La2MgIn3 in Fmmm
functional: DFT (r2SCAN)
optical absorption per unit volume of a small spherical particle in water between 400 and 700 nm: 17 μm²/μm³
optical absorption per unit volume of a small spherical particle in water between 700 and 1350 nm: 4.4 μm²/μm³

La2YHfN4 in P2/m, No. 10
functional: DFT (r2SCAN)
optical absorption per unit volume of a small spherical particle in water between 400 and 700 nm: 9.5 μm²/μm³
optical absorption per unit volume of a small spherical particle in water between 700 and 1350 nm: 23 μm²/μm³

BaMg2PtIn in I4mm, No. 107
functional: DFT (r2SCAN)
optical absorption per unit volume of a small spherical particle in water between 400 and 700 nm: 29 μm²/μm³
optical absorption per unit volume of a small spherical particle in water between 700 and 1350 nm: 5.0 μm²/μm³

SrCaMg2Ag4 in R-3m, No. 166
functional: DFT (r2SCAN)
optical absorption per unit volume of a small spherical particle in water between 400 and 700 nm: 37 μm²/μm³
optical absorption per unit volume of a small spherical particle in water between 700 and 1350 nm: 4.5 μm²/μm³

Sr2CuAu3Zn4 in P-4m2
functional: DFT (r2SCAN)
optical absorption per unit volume of a small spherical particle in water between 400 and 700 nm: 21 μm²/μm³
optical absorption per unit volume of a small spherical particle in water between 700 and 1350 nm: 4.0 μm²/μm³

PdCd2In in P6_3/mmc, No. 194
functional: DFT (r2SCAN)
optical absorption per unit volume of a small spherical particle in water between 400 and 700 nm: 13 μm²/μm³
optical absorption per unit volume of a small spherical particle in water between 700 and 1350 nm: 4.7 μm²/μm³

SrCaMgAl in F-43m
functional: DFT (r2SCAN)
optical absorption per unit volume of a small spherical particle in water between 400 and 700 nm: 24 μm²/μm³
optical absorption per unit volume of a small spherical particle in water between 700 and 1350 nm: 8.1 μm²/μm³

YSc2HfAs4 in P2/m, No. 10
functional: DFT (r2SCAN)
optical absorption per unit volume of a small spherical particle in water between 400 and 700 nm: 12 μm²/μm³
optical absorption per unit volume of a small spherical particle in water between 700 and 1350 nm: 7.8 μm²/μm³

Nb2PdSi2 in C2/m, No. 12
functional: DFT (r2SCAN)
optical absorption per unit volume of a small spherical particle in water between 400 and 700 nm: 13 μm²/μm³
optical absorption per unit volume of a small spherical particle in water between 700 and 1350 nm: 4.4 μm²/μm³

Ti4Fe3Co2 in P-3m1, No. 164
functional: DFT (r2SCAN)
optical absorption per unit volume of a small spherical particle in water between 400 and 700 nm: 10 μm²/μm³
optical absorption per unit volume of a small spherical particle in water between 700 and 1350 nm: 4.4 μm²/μm³

Cu6Au2Zn in C2/m, No. 12
functional: DFT (r2SCAN)
optical absorption per unit volume of a small spherical particle in water between 400 and 700 nm: 23 μm²/μm³
optical absorption per unit volume of a small spherical particle in water between 700 and 1350 nm: 2.2 μm²/μm³

BaSr2SiO in P4/mmm, No. 123
functional: r2SCAN+rVV10
optical absorption per unit volume of a small spherical particle in water between 400 and 700 nm: 15 μm²/μm³
optical absorption per unit volume of a small spherical particle in water between 700 and 1350 nm: 5.1 μm²/μm³

Ba2Ni4Ga3Si in P-4m2, No. 115
functional: DFT (r2SCAN)
optical absorption per unit volume of a small spherical particle in water between 400 and 700 nm: 27 μm²/μm³
optical absorption per unit volume of a small spherical particle in water between 700 and 1350 nm: 6.2 μm²/μm³

La2Pd3PtGe4 in P-4m2, No. 115
functional: DFT (r2SCAN)
optical absorption per unit volume of a small spherical particle in water between 400 and 700 nm: 24 μm²/μm³
optical absorption per unit volume of a small spherical particle in water between 700 and 1350 nm: 6.5 μm²/μm³

YCu2F8 in I422
functional: DFT (r2SCAN)
optical absorption per unit volume of a small spherical particle in water between 400 and 700 nm: 2.7 μm²/μm³
optical absorption per unit volume of a small spherical particle in water between 700 and 1350 nm: 1.1 μm²/μm³

Sc3CuAl3Ge2 in P-62m, No. 189
functional: DFT (r2SCAN)
optical absorption per unit volume of a small spherical particle in water between 400 and 700 nm: 13 μm²/μm³
optical absorption per unit volume of a small spherical particle in water between 700 and 1350 nm: 4.1 μm²/μm³

Ag8In in I4/mmm, No. 139
functional: DFT (r2SCAN)
optical absorption per unit volume of a small spherical particle in water between 400 and 700 nm: 34 μm²/μm³
optical absorption per unit volume of a small spherical particle in water between 700 and 1350 nm: 0.73 μm²/μm³

AgBiSn2Te4 in P2/m, No. 10
functional: r2SCAN+rVV10
optical absorption per unit volume of a small spherical particle in water between 400 and 700 nm: 10 μm²/μm³
optical absorption per unit volume of a small spherical particle in water between 700 and 1350 nm: 2.7 μm²/μm³

MnHfN2 in I41/amd
functional: DFT (r2SCAN)
optical absorption per unit volume of a small spherical particle in water between 400 and 700 nm: 7.9 μm²/μm³
optical absorption per unit volume of a small spherical particle in water between 700 and 1350 nm: 18 μm²/μm³

ScZrMnCo3 in R3m, No. 160
functional: DFT (r2SCAN)
optical absorption per unit volume of a small spherical particle in water between 400 and 700 nm: 12 μm²/μm³
optical absorption per unit volume of a small spherical particle in water between 700 and 1350 nm: 4.1 μm²/μm³

ScFeSi in I4/mmm, No. 139
functional: DFT (r2SCAN)
optical absorption per unit volume of a small spherical particle in water between 400 and 700 nm: 18 μm²/μm³
optical absorption per unit volume of a small spherical particle in water between 700 and 1350 nm: 6.0 μm²/μm³

Ba3ZnSi3 in Imm2, No. 44
functional: DFT (r2SCAN)
optical absorption per unit volume of a small spherical particle in water between 400 and 700 nm: 13 μm²/μm³
optical absorption per unit volume of a small spherical particle in water between 700 and 1350 nm: 5.3 μm²/μm³

ScNi2RuC in P4/mmm, No. 123
functional: DFT (r2SCAN)
optical absorption per unit volume of a small spherical particle in water between 400 and 700 nm: 12 μm²/μm³
optical absorption per unit volume of a small spherical particle in water between 700 and 1350 nm: 5.4 μm²/μm³

Mg4InGa5 in P4/mmm, No. 123
functional: DFT (r2SCAN)
optical absorption per unit volume of a small spherical particle in water between 400 and 700 nm: 5.9 μm²/μm³
optical absorption per unit volume of a small spherical particle in water between 700 and 1350 nm: 1.3 μm²/μm³